Simulation summary

IrCuAl2 [Cmme] by DFT-PBEsol => unit cell volume (16 atoms) 211.8 Å³, volume per atom 13.24 Å³
CuIn2SnO6 [P-6m2, #187] by PET-OMat-S (machine-learned potential) => unit cell volume (10 atoms) 129.8 Å³
ScSr2VO6 [P4/mmm] by PET-MAD-S 1.6 (machine-learned potential) => unit cell volume (10 atoms) 123.7 Å³, volume per atom 12.37 Å³
δ-NbN by DFT-PBEsol => unit cell volume (8 atoms) 83.90 Å³
Nb3CuC [Cmcm] by DFT-r2SCAN => unit cell volume 289.8 Å³, number of atoms in the cell 20
MoSeTe [P-6m2] by rev-vdW-DF2 => unit cell volume (Z = 2) 136.8 Å³, volume per atom 22.79 Å³
HfTiW2Si4 [Pmmm, #47] by DFT-HSE06 => unit cell volume (8 atoms) 119.4 Å³, volume per atom 14.93 Å³
GaSc2InN4 [P2/m] by DFT-PBEsol => unit cell volume 89.08 Å³, number of atoms in the cell 8, volume per atom 11.13 Å³
AlVO4 [Cmcm, #63] by DFT-PBEsol => unit cell volume 259.2 Å³, number of atoms in the cell 24, volume per atom 10.80 Å³
CaTa2O6 [C2/m, #12] by DFT-r2SCAN => unit cell volume (18 atoms) 249.2 Å³
CsRbF2 [R-3m] by DFT-r2SCAN => unit cell volume (hexagonal axes) 296.2 Å³, number of atoms in the cell 12, volume per atom 24.68 Å³
Nb2ZnC [P63/mmc] by DFT-HSE06 => unit cell volume 115.8 Å³, number of atoms in the cell 8
Ti2RuRhCo2Al2 [P-4m2] by DFT-r2SCAN => unit cell volume 105.2 Å³, number of atoms in the cell 8, volume per atom 13.15 Å³
corundum-type In2O3 [R-3c] by MACE-MPA-0 (machine-learned potential) => unit cell volume (hexagonal axes, 30 atoms) 397.1 Å³
MgCdGa4O8 [F-43m, #216] by MACE-MPA-0 (machine-learned potential) => unit cell volume (56 atoms) 635.5 Å³, volume per atom 11.35 Å³
WRuNi2 [P4/mmm, #123] by DFT (LDA) => unit cell volume (Z = 1) 48.25 Å³, volume per atom 12.06 Å³
Zr4Te3Se [I4mm, #107] by rVV10 => unit cell volume 405.8 Å³, number of atoms in the cell 16
RaNiBr6 [R-3m, #166] by DFT-HSE06 => unit cell volume (hexagonal axes) 752.7 Å³, number of formula units Z 3
In2Sb3 [R-3m, #166] by r2SCAN+rVV10 => unit cell volume (hexagonal axes, Z = 3) 430.4 Å³
InAl4Sb2P3 [Cm] by PBEsol+D3(BJ) => unit cell volume 477.2 Å³, number of atoms in the cell 20, volume per atom 23.86 Å³
Rh2Te [Fm-3m, #225] by DFT-r2SCAN => unit cell volume (Z = 4) 217.0 Å³
Ga2B3N2P3 [Cm] by DFT-PBEsol => unit cell volume 244.3 Å³, number of atoms in the cell 20
HfTiSe4 [C2/m, #12] by PBE+D3(BJ) => unit cell volume 268.7 Å³, number of formula units Z 2, volume per atom 22.39 Å³
CsKHfF6 [P3m1, #156] by WC => unit cell volume 155.3 Å³, number of formula units Z 1
ZnAlAsSe [R3m, #160] by DFT-HSE06 => unit cell volume (hexagonal axes, Z = 3) 276.1 Å³, volume per atom 23.01 Å³
Gd3BiO6 [P-3m1] by DFT-r2SCAN => unit cell volume (20 atoms) 289.8 Å³, volume per atom 14.49 Å³
BaSrZn2Si2 [P-3m1, #164] by DFT-r2SCAN => unit cell volume 151.9 Å³, number of formula units Z 1
NaLi2CrO4 [I-42m] by PET-OMat-S (machine-learned potential) => unit cell volume 188.9 Å³, number of formula units Z 2
WC-type MoN [P-6m2, #187] by DFT-HSE06 => unit cell volume (2 atoms) 19.69 Å³
Pt2RhO6 [P42/mnm] by DFT-r2SCAN => unit cell volume (18 atoms) 192.8 Å³, volume per atom 10.71 Å³
Rb2LiTiCl6 [P-3m1, #164] by HSE12s => unit cell volume (Z = 1) 267.6 Å³
La2NiP [Pnma, #62] by BEEF-vdW => unit cell volume (16 atoms) 380.6 Å³